DFT results

When hexagonal Sc4CuAuC2 (P-6m2) is calculated with r²SCAN, the total magnetic moment is 0.91 μB/formula unit.

We ran HSE on cubic Sm2Rh6BC (Fm-3m) (remark: another spin order may be lower) and found that its total magnetic moment is 9.43 μB/formula unit.

When orthorhombic CaPbTi2O6 (Cmc2_1) is calculated with r²SCAN, the total magnetic moment is 0.00 μB/formula unit.

When Li2FeCoO4 (I-4m2) is calculated with GGA-PBEsol (remark: doubtful; other calculations of this phase find no net moment), the total magnetic moment is 3.57 μB/formula unit.

When monoclinic Mg2NbN3 (C2/c) is calculated with r²SCAN, the total magnetic moment is 0.00 μB/formula unit.

We ran r²SCAN on hexagonal Pt2Al (P-62m) and found that its total magnetic moment is 0.00 μB/formula unit.

We ran r²SCAN on O3-NaVS2 and found that its total magnetic moment is 2.0 μB/formula unit.

We ran r²SCAN+SOC on tetragonal EuMgSb (I4/mmm) (remark: another spin order may be lower) and found that its total magnetic moment is 7.02 μB/formula unit.